DFT results

DFT-r2SCAN gives NbP2 (space group C2/m) (-1% biaxial strain in the (010) plane) an atomic volume of 15.9 Å³ per atom.

DD-r²SCANH predicts that anti-Ruddlesden–Popper Ca4As2O (space group I4/mmm) (under biaxial strain of +1.5% in the (100) plane, other dimensions fixed) has a calculated minimum direct energy gap of 2.445 eV.

DFT-r2SCAN predicts that rhombohedral Cu1 Nb1 O3 (space group R-3c) has an average Bader volume per Cu atom of 11.3 Å^3, an average Bader volume per Nb atom of 9.1 Å^3 and an average Bader volume per O atom of 11.6 Å^3.

DFT-r2SCAN predicts that a random mixed crystal of Y3ScIr7Ge6 (space group Im-3m) has an atomic volume of 16.9 Å³ per atom.

DFT-r2SCAN predicts that rhombohedral C1 In1 Ta2 (space group R3m) has a lowest ω_opt(Γ) (< 0 if imaginary) of 80.06 cm^-1.

DFT-PBEsol gives orthorhombic Hf2 P1 Pd1 (space group Cmcm) an atomic volume of 18.1 Å³ per atom.

DFT-r2SCAN gives orthorhombic F1 O3 Sc1 Te1 (space group Pnna) (T = 600 K) a cubic-to-harmonic force ratio in percent at classical thermal displacements of 24, a percentage contribution of four-phonon processes to the scattering of heat-carrying phonons of 17 and a tunnelling contribution as a percentage of thermal conductivity of 50.

r²SCAN+rVV10 predicts that orthorhombic Br7 Li3 Sr2 (space group Cmc21) has a distance to the convex hull of 75 meV per atom, an E_coh of 3.60 eV atom⁻¹ and a calculated density of 3.54 g cm⁻³.

DFT-r2SCAN gives zincblende zinc(II) sulfide (space group F-43m) (remark: signs depend on the cell's orientation) a SHG tensor component d14 of 9.97 pm/V.

r²SCAN-L predicts that cubic Ba2 La1 O6 Sb1 (space group Fm-3m) has a ΔH_f of -2.81 eV atom⁻¹.

DFT-r2SCAN gives rhombohedral B2 Ca1 O6 Si1 (space group R-3) a Fröhlich α_e of 4.25, a binding energy of the large electron polaron of 384.0 meV, a phonon-renormalised electron mass (Fröhlich polaron) of 6.031 m_0, a hole Fröhlich coupling constant α of 6.20, an ε_∞ (polaron model input) of 2.97 and an ε_static (polaron model input) of 8.4.

r²SCAN+rVV10 gives orthorhombic Cr1 H5 Ti1 (space group Immm) a D(E) averaged from about 0.2 eV below to about 0.2 eV above E_F of 0.236 states/eV per atom and a maximum local spin moment of 2.615 μ_B.

DFT-r2SCAN gives Y2MgZn4 (space group C2/m) a shortest Zn–Zn distance of 2.47 Å, a Mg–Zn nearest-neighbor distance of 2.65 Å and an Y–Zn nearest-neighbor distance of 3.00 Å.

r²SCAN+U shifted to the HSE06 gap predicts that CaMnO3 (space group I4/mcm) has a static refractive index n(0) of 2.60, an optical dielectric constant of 6.76, an index of refraction at 589 nm of 2.96, a birefringence Δn at long wavelengths of 0.109, a double refraction for 589 nm light of 0.245 and a photon energy at which the direct absorption coefficient reaches 1 μm⁻¹ of 2.47 eV.

DFT-PBEsol predicts that tetragonal As1 Hf1 Y1 (space group P4/nmm) has a lowest ω_opt(Γ) (< 0 if imaginary) of 106.6 cm^-1, a phonon-limited in-plane resistivity ρ_ab at 300 K of 26.95 micro-ohm cm, a phonon-induced electrical resistivity in the c direction at 300 K of 96.23 micro-ohm cm, an electron-phonon interaction constant lambda of 0.354 and an electron mean free path at 300 K of 4.548 nm.

DFT-r2SCAN gives a hole trapped by its own lattice distortion in monoclinic Ga7 N8 Sc1 (space group Cm) (remark: no self-trapped carrier was found) a trapping energy E_trap of 0.00 eV.